First-principles data

triclinic CsHIF7 (P-1) was studied in r²SCAN, where its vibrational Helmholtz energy A_vib at 50 K equals 66 meV atom⁻¹, its vibrational Helmholtz energy A_vib at 100 K equals 61 meV atom⁻¹, its vibrational Helmholtz energy A_vib at 200 K equals 42 meV atom⁻¹, its vibrational Helmholtz energy A_vib at 298 K equals 15 meV atom⁻¹, its vibrational Helmholtz energy A_vib at 600 K equals -107 meV atom⁻¹ and its vibrational Helmholtz energy A_vib at 1000 K equals -323 meV atom⁻¹.

orthorhombic CuHg2Te2I (Cmc21) was studied in HSE06, where its calculated bandgap equals 1.00 eV.

monoclinic BePbPSb (Cc) (keeping the BeSnPSb lattice) was studied in PET-MAD-S 1.6 (machine-learned potential), where its Voigt–Reuss–Hill shear modulus equals 32.08 GPa, its VRH Young's modulus equals 83.21 GPa, its VRH Poisson's ratio equals 0.297, its longitudinal sound speed in the polycrystalline material equals 4.134 km/s, its polycrystalline transverse sound velocity equals 2.221 km/s and its elastic Debye temperature θD equals 257.6 K.

monoclinic CsLiSeO3·2H2O (Cm) was studied in r²SCAN, where its electric field gradient Vzz at Cs equals 10.1 ×10²¹ V/m², its Cs-site field-gradient asymmetry parameter equals 0.28, its Cs quadrupolar coupling magnitude equals 0.835 MHz, its highest NQR transition frequency for Cs equals 0.178 MHz, its electric field gradient Vzz at Li equals 0.072 ×10²¹ V/m² and its Li-site field-gradient asymmetry parameter equals 0.28.